First-principles data

* AlAuCaSi2 in #119: MACE-MPA-0 (machine-learned potential) (remark: doubtful: it relaxed to a cell whose proportions differ from the given one's by over 8%) conventional cell volume 183.2 Å³, number of atoms in the cell 10
* CuLiSi2 in #63: MACE-MPA-0 (machine-learned potential) conventional cell volume (Z = 4) 250.8 Å³
* AsBaHIr in #129: r2SCAN meta-GGA conventional cell volume (8 atoms) 161.4 Å³
* fluorite-type CoSi2 in #225: vdW-DF2 conventional cell volume (Z = 4) 163.9 Å³, volume per atom 13.66 Å³
* NiO6Pb2W in #225: PBE+U conventional cell volume 522.8 Å³, number of formula units Z 4
* SeTa2 in #12: r2SCAN meta-GGA conventional cell volume 443.5 Å³, number of atoms in the cell 24
* Bi8PdRh2Zn in #47: r²SCAN+D3(BJ)-ATM conventional cell volume (Z = 1) 308.5 Å³, volume per atom 25.71 Å³
* AsB2Ga4N4P in #8: r2SCAN meta-GGA conventional cell volume 285.1 Å³, number of formula units Z 2
* Os2Y in #227: r2SCAN meta-GGA conventional cell volume (24 atoms) 429.6 Å³, volume per atom 17.90 Å³
* MgZn2Se2Te in Imm2: r2SCAN meta-GGA conventional cell volume (12 atoms) 310.7 Å³
* Zr in Fm-3m: revPBE conventional cell volume 94.24 Å³, number of atoms in the cell 4
* CsCl-type AlNi: SCAN conventional cell volume (2 atoms) 23.25 Å³
* BaN3Ti2 in #71: DFT (PBEsol) conventional cell volume 156.4 Å³, number of atoms in the cell 12
* rhombohedral O3PbZr in #161: r2SCAN meta-GGA conventional cell volume (hexagonal axes) 437.4 Å³, number of atoms in the cell 30
* AsNiY in #194: DFT (PBEsol) conventional cell volume 105.9 Å³, number of atoms in the cell 6, volume per atom 17.65 Å³
* La3OsCl3 in P21/m: r²SCAN+rVV10 conventional cell volume (14 atoms) 427.6 Å³, volume per atom 30.54 Å³